Simulation summary

[HSE06] NbAl₄ (R-3m): unit cell volume (hexagonal axes) = 252.9 Å³, number of formula units Z = 3
[Stillinger-Weber (force field)] Zn3STe2 (Imm2): volume of the conventional unit cell = 305.1 Å³, number of atoms in the cell = 12
[r2SCAN] Tl3TaS4 (I-42d): conventional cell volume (32 atoms) = 968.0 Å³
[PET-OMat-S (machine-learned potential)] SbB₃N₄ (P-4m2): cell volume V (Z = 1) = 65.95 Å³
[r2SCAN+rVV10] Sc4SnSbTe2 (P2/m): unit cell volume (Z = 1) = 202.5 Å³
[r2SCAN] Cs2Au2Tl (C2/c): unit cell volume (Z = 4) = 729.2 Å³, volume per atom = 36.46 Å³
[LDA] MgGeN2 (I-42d): cell volume (Z = 4) = 183.4 Å³, volume per atom = 11.46 Å³
[PET-OMat-S (machine-learned potential)] SrCu₄As₂ (R-3m): unit cell volume (hexagonal axes, 21 atoms) = 360.2 Å³
[r2SCAN+rVV10] Hg₅Te₂Br₁₂ (P1): unit cell volume = 628.5 Å³, number of atoms in the cell = 19
[r2SCAN] AcAg3Sc2O6 (P63/mcm): conventional cell volume (Z = 2) = 383.8 Å³
[PET-OMAD-S (machine-learned potential)] In₃BP₄ (Pmm2): unit cell volume = 169.6 Å³, number of formula units Z = 1, volume per atom = 21.20 Å³
[HSE06] K₂InBiI₄Br₂ (P1): unit cell volume = 453.5 Å³, number of formula units Z = 1, volume per atom = 45.35 Å³
[r2SCAN] Pt₂CoPdNi₄Si₄ (I4mm): conventional cell volume = 293.4 Å³, number of formula units Z = 2
[r2SCAN] Pd₃Pt₄Au₂ (P3m1): volume of the conventional unit cell (9 atoms) = 142.6 Å³
[MACE-MPA-0 (machine-learned potential)] tetragonal BaPbO3 (I4/mcm): cell volume = 328.2 Å³, number of atoms in the cell = 20
[rVV10] CoPtSe4 (P2/m): conventional cell volume = 121.0 Å³, number of atoms in the cell = 6